According to r²SCAN, Y2Ir4AlSn3 (space group P-4m2) has an occupation n_4d per Y atom of 1.9, a centre of gravity of the occupied Y 4d states with respect to the Fermi energy of -2.59 eV, an occupation n_5d per Ir atom of 8.2, a centre of gravity of the occupied Ir 5d states with respect to the Fermi energy of -2.68 eV, an occupation n_3p per Al atom of 2.1 and a centre of gravity of the occupied Al 3p states with respect to the Fermi energy of -3.71 eV.
According to HSE06+SOC, MgInGaTe4 (space group I-4) has an intrinsic Seebeck coefficient at 900 K of -102 μV K⁻¹.
At the r²SCAN+rVV10 level, BeSe (space group P63mc) shows a formation energy from the elements of -0.94 eV atom⁻¹.
According to r²SCAN+rVV10 with HSE06 band edges, P42/mnm GeO2(100) on top of I4/mmm Rb2HgO2(001) has a VBM of GeO2 relative to Rb2HgO2 of -3.21 eV and a CBM of GeO2 relative to Rb2HgO2 of -2.86 eV.
At the HSE06+SOC level, holes in CaYAgSe3 (space group P21/m) shows a peak τ-scaled power factor σS²/τ at 300 K of 7.8 ×10¹⁰ W/(m K² s), a peak τ-scaled power factor σS²/τ at 600 K of 15 ×10¹⁰ W/(m K² s) and a peak τ-scaled power factor σS²/τ at 900 K of 20 ×10¹⁰ W/(m K² s).
According to r²SCAN, Mg2In6Bi (space group C2/m) has an abs. cross section per particle volume (small sphere in water, 400–700 nm) of 4.6 μm²/μm³ and an abs. cross section per particle volume (small sphere in water, 700–1350 nm) of 1.3 μm²/μm³.
According to r²SCAN+rVV10, 3R graphite (C) has an orbital-resolved DOS at E_F for C 2p (eV⁻¹ per C atom) of 0.002.
According to r²SCAN+rVV10, Ca8As5S (space group I-4) has an electric field gradient (EFG) V_zz at sulfur nuclei of 1.93 ×10²¹ V/m², a η_Q(S) of 0.00, a magnitude of the S quadrupole coupling constant of 3.23 MHz and a maximum sulfur nuclear quadrupole resonance (NQR) frequency of 1.62 MHz.
According to r²SCAN+rVV10, a random alloy of Ge(Se0.9375O0.0625)2 (space group I-42d) (remark: The cell didn't keep the structure that is given, since its atoms moved up to 0.9 Å from their sites, so its values are those of a distorted form) has a heat of mixing of 21.8 meV/atom, an interaction parameter of mixing Ω_mix of 0.558 eV per shared site, a crystal density of 4.66 g/cm3 and a (V − V_Vegard)/V_Vegard of 1.2 %.
According to r²SCAN, GaRhF6 (space group R-3) has a computed E_gap of 2.24 eV.
According to r²SCAN+rVV10, C12H17NO3S (space group P-1) has a magnitude of the S quadrupole coupling constant of 1.83 MHz and a maximum sulfur nuclear quadrupole resonance (NQR) frequency of 0.946 MHz.
At the PBEsol level, LiLuC2O6 (space group R-3) ([0001] axis strained uniaxially by +1.6%) (remark: without LO-TO splitting) shows a highest optical phonon frequency at Γ of 1431 cm⁻¹.
At the r²SCAN+U level, MgMn5Cr(PO4)6 (space group P1) shows a μ_0M_s of 0.24 T.
According to HSE06+SOC, holes in Sr2AlSiP (space group P21/m) has a thermoelectric power (TEP) at 300 K with doping of 1e+18 per cubic centimetre of 416 μV K⁻¹, a thermoelectric power (TEP) at 300 K with doping of 1e+19 per cubic centimetre of 226 μV K⁻¹ and a thermoelectric power (TEP) at 300 K with doping of 1e+20 per cubic centimetre of 82 μV K⁻¹.
According to PBEsol, Y2VAsO8 (space group I-4m2) has a birefringence Δn (n_e − n_o) of 0.182.
According to r²SCAN, Ba(N3)2 (space group P21/m) has an electron band mass of 1.40 m_e.
At the r²SCAN level, ScGa(BO3)2 (space group R-3) (calculated at 300 K) shows a force from third-order IFCs as % of that from second-order IFCs at classical thermal displacements of 13, a % of heat-carrying phonon scattering from 4ph processes of 3 and a coherences' conductivity κ_C as a percentage of total lattice thermal conductivity of 2.
At the HSE06+SOC level, holes in MgCdGe2P4 (space group I-4) shows a thermoelectric power (TEP) at 600 K with doping of 1e+18 per cubic centimetre of 609 μV K⁻¹, a thermoelectric power (TEP) at 600 K with doping of 1e+19 per cubic centimetre of 414 μV K⁻¹, a thermoelectric power (TEP) at 600 K with doping of 1e+20 per cubic centimetre of 239 μV K⁻¹ and a thermoelectric power (TEP) at 600 K with doping of 1e+21 per cubic centimetre of 106 μV K⁻¹.
At the r²SCAN+rVV10 level, R-3m B13C2(01-12)/P21/c La2Si2O7(011) shows a smallest cross-interface atomic separation of 1.47 Å and an interface dipole of 3.56 eV.
At the r²SCAN level, ScAsO3 (space group C2/c) (at 600 K) shows a median mean free path of heat carriers of 21 nm, a median group velocity of heat-carrying phonons of 3.0 km/s and a median lifetime of the phonons responsible for heat conduction of 5.3 ps.
At the r²SCAN level, La2NiAg (space group P21/m) shows an electric field gradient (EFG) V_zz at nickel nuclei of 4.07 ×10²¹ V/m², a η_Q(Ni) of 0.35, a magnitude of the Ni quadrupole coupling constant of 15.9 MHz, a maximum nickel nuclear quadrupole resonance (NQR) frequency of 8.13 MHz, an electric field gradient (EFG) V_zz at silver nuclei of 5.37 ×10²¹ V/m² and a η_Q(Ag) of 0.46.
At the PBEsol level, La3PbB (space group Pm-3m) (constrained to the Tm3PbB lattice) shows a nearest-neighbor distance averaged over all atoms of 2.678 Å and a mean La-site bond distance (CN = 2) of 2.474 Å.
According to r²SCAN, Ti5Al (space group P-62m) has an electron population outside the atomic regions per formula unit of 0.02.
According to r²SCAN, the (10-12) surface of RhB (space group P63/mmc) has a work function Φ of 4.99 eV.
At the r²SCAN level, Rh5ZnGa4 (space group P4/mmm) shows a colour parameter L* of 75, a color coordinate a* of -1, a CIE b* of -1 and a chroma (C*_ab) of 1.
According to r²SCAN, Sr8CuZn2 (space group P-1) has a cell volume per atom of 44.5 A^3/atom.
At the PBEsol level, CsNaLi2Te2 (space group P4mm) shows an electron band mass of 0.25 m_e.
At the r²SCAN level, Cu2InAlS4 (space group I-42m) (calculated at 600 K) shows a median mean free path of heat carriers of 84 nm, a median group velocity of heat-carrying phonons of 2.7 km/s and a median lifetime of the phonons responsible for heat conduction of 22 ps.
At the r²SCAN+U shifted to the HSE06 gap level, CuCrAsO6 (space group P42nm) shows a computed absorption edge offset above E_g of 0.11 eV, a direct absorption edge (α = 10 μm⁻¹) of 1.69 eV, a direct optical absorption coefficient α at λ = 589 nm of 17 per μm and an ideal solar cell efficiency for a 0.5 μm thick absorber with direct absorption only of 27.9 %.
According to r²SCAN+rVV10, C7H6N4NiS2 (space group P21/c) has a computed monolayer energy gap of 1.87 eV and a computed smallest monolayer direct gap within a single spin channel of 1.94 eV.
According to r²SCAN, MnPt6In (space group P4/mmm) has an abs. cross section per particle volume (small sphere in water, 400–700 nm) of 12 μm²/μm³ and an abs. cross section per particle volume (small sphere in water, 700–1350 nm) of 4.6 μm²/μm³.
At the r²SCAN+D3(BJ)-ATM level, Ta2V3W (space group R-3m) (+2% (11-20) biaxial strain) shows a cell volume per atom of 15.7 A^3/atom.